DFT results

hybrid DFT (HSE06) predicts that the (001) facet of VSi$_{2}$O$_{6}$ in C2/c, no. 15 (7.5 Å thin film) (remark: doubtful: it includes the strain energy of another functional's geometry) has a specific surface energy of 1.59 J m⁻². hybrid DFT (HSE06) predicts that Se on Sn's site in Mg4SnSe6 in Cc has an E(2+/0) - E$_{VBM}$ of 1.26 eV, an E$_{CBM}$ - E(2+/0) of 1.42 eV, an E(0/−) - E$_{VBM}$ of 1.91 eV, an E$_{CBM}$ - E(0/−) of 0.77 eV, an E(−/2−) - E$_{VBM}$ of 1.95 eV and an E$_{CBM}$ - E(−/2−) of 0.73 eV. DFT (r2SCAN) predicts that Pt6ZnGa8 in R-3 has a reflectance (λ = 450 nm) of 50 %, a reflectance (λ = 550 nm) of 48 %, a reflectance (λ = 633 nm) of 44 % and a reflectance (λ = 650 nm) of 44 %. DFT (r2SCAN) predicts that Zr$_{3}$Ni$_{8}$Pt in R3m, no. 160 has a reflectance (λ = 450 nm) of 54 %, a reflectance (λ = 550 nm) of 61 %, a reflectance (λ = 633 nm) of 66 % and a reflectance (λ = 650 nm) of 66 %. r2SCAN with HSE06 band edges gives C on P's site in pyrite-type PtP2 in Pa-3 (remark: further charges may be stable) an E(+/−) - E$_{VBM}$ of 0.07 eV and an E$_{CBM}$ - E(+/−) of 1.61 eV. DFT (r2SCAN) predicts that TiTaB$_{4}$ in I$\bar{4}$m2, no. 119 has an imaginary part of the interband dielectric function at 3 eV of 12 and an imaginary part of the interband dielectric function at 5 eV of 8.4. DFT (r2SCAN) gives the (100) surface of A15 V3As in Pm-3n (ending in half a plane of V over V2As) a specific surface energy of 2.52 J m⁻². DFT (r2SCAN) predicts that Zr$_{2}$Fe$_{2}$Ge$_{2}$C in C2/m, no. 12 has an atomic volume of 14.7 A^3/atom.